| Compound | Symmetry | Theory | Remark | Result | experimental value |
|---|---|---|---|---|---|
| Sr2MgPt | R3m | r2SCAN+rVV10 | - | formation energy relative to the convex hull 69 meV per atom; E_coh 3.47 eV per atom; volumetric mass density 4.74 g/cm3; ΔHf (incl. SOC) -0.485 eV per atom | - |
| B3H12Np | Fm-3c | r²SCAN | - | formation energy relative to the convex hull 0.0 meV per atom; E_coh 3.49 eV per atom; volumetric mass density 2.59 g/cm3; ΔHf (incl. SOC) -0.291 eV per atom | - |
| C5H4BrCl2CuN | C2/c | r2SCAN+rVV10 | - | formation energy relative to the convex hull 272 meV per atom; E_coh 4.51 eV per atom; volumetric mass density 2.36 g/cm3 | - |
| Ca4Co3C5 | P-1 | r²SCAN | - | formation energy relative to the convex hull 60 meV per atom; E_coh 5.18 eV per atom; volumetric mass density 3.48 g/cm3 | - |
| Cd2PuO5 | Cmcm | r2SCAN+U | - | formation energy relative to the convex hull 131 meV per atom; volumetric mass density 7.21 g/cm3 | - |
| CuHfInSe3 | P2_1/m | r²SCAN | - | formation energy relative to the convex hull 80 meV per atom; E_coh 4.30 eV per atom; volumetric mass density 6.76 g/cm3; ΔHf (incl. SOC) -0.920 eV per atom | - |
| Br3Cs3I6Sb2 | P-3m1 | r2SCAN+rVV10 | - | formation energy relative to the convex hull 4 meV per atom; E_coh 2.64 eV per atom; volumetric mass density 4.63 g/cm3; ΔHf (incl. SOC) -1.124 eV per atom | - |
| BaNiO6Te | P312 | r2SCAN+U | - | formation energy relative to the convex hull 14 meV per atom; volumetric mass density 5.40 g/cm3; ΔHf (incl. SOC) -1.633 eV per atom | - |
| CsInAl2Br8 | R-3 | r2SCAN+rVV10 | - | formation energy relative to the convex hull 8 meV per atom; E_coh 3.27 eV per atom; volumetric mass density 3.74 g/cm3 | - |
| CsK2MnO8P2 | C2/m | r2SCAN+U | - | formation energy relative to the convex hull 0.0 meV per atom; volumetric mass density 3.78 g/cm3 | - |
| Fe2NaO3 | P2_1/m | r2SCAN+U | - | formation energy relative to the convex hull 15 meV per atom; volumetric mass density 4.78 g/cm3 | - |
| CsFe2PdBr8 | P1 | r2SCAN+U+rVV10 | - | formation energy relative to the convex hull 98 meV per atom; volumetric mass density 4.29 g/cm3 | - |
| AcAlS4Sr | P2_1/m | r2SCAN+rVV10 | - | formation energy relative to the convex hull 30 meV per atom; E_coh 5.22 eV per atom; volumetric mass density 4.43 g/cm3; ΔHf (incl. SOC) -2.103 eV per atom | - |
| Ba6PuO8 | Fm-3m | r²SCAN | - | formation energy relative to the convex hull 27 meV per atom; E_coh 5.47 eV per atom; volumetric mass density 6.15 g/cm3; ΔHf (incl. SOC) -2.944 eV per atom | - |
| Sr6Bi2SbP | P21/c | r2SCAN+rVV10 | - | formation energy relative to the convex hull 45 meV per atom; E_coh 3.47 eV per atom; volumetric mass density 4.62 g/cm3; ΔHf (incl. SOC) -1.149 eV per atom | - |
| NpSnBr6 | C2/m | r2SCAN+rVV10 | - | formation energy relative to the convex hull 57 meV per atom; E_coh 3.47 eV per atom; volumetric mass density 4.98 g/cm3; ΔHf (incl. SOC) -1.299 eV per atom | - |
| AgO4PdRh | Imma | r²SCAN | - | formation energy relative to the convex hull 43 meV per atom; E_coh 4.01 eV per atom; volumetric mass density 7.35 g/cm3 | - |
| AcON | C2/m | r²SCAN | - | formation energy relative to the convex hull 0.0 meV per atom; E_coh 6.06 eV per atom; volumetric mass density 8.16 g/cm3; ΔHf (incl. SOC) -2.341 eV per atom | - |
| CsO6Se2Sm | C2/c | r²SCAN | 4f levels left out | formation energy relative to the convex hull 0.0 meV per atom; volumetric mass density 5.08 g/cm3 | - |
| Br9Cr2K3 | P6_3/m | r2SCAN+U+rVV10 | - | formation energy relative to the convex hull 0.0 meV per atom; volumetric mass density 3.77 g/cm3 | - |
| C10H10N4 | P21212 | r2SCAN+rVV10 | - | formation energy relative to the convex hull 205 meV per atom; E_coh 4.99 eV per atom; volumetric mass density 1.48 g/cm3 | - |
| zinc aluminum selenide | I-42m | r²SCAN | - | formation energy relative to the convex hull 9 meV per atom; E_coh 3.66 eV per atom; volumetric mass density 4.30 g/cm3 | ZnAl2Se4 (I-4): density 4.37 g/cm³ (direct experimental density, not x-ray) |
| Li4FeGeO6 | C2 | r2SCAN+U | - | formation energy relative to the convex hull 12 meV per atom; volumetric mass density 4.11 g/cm3 | - |
| Br2Mg2Se | P-3m1 | r2SCAN+rVV10 | - | formation energy relative to the convex hull 2 meV per atom; E_coh 3.47 eV per atom; volumetric mass density 3.96 g/cm3 | - |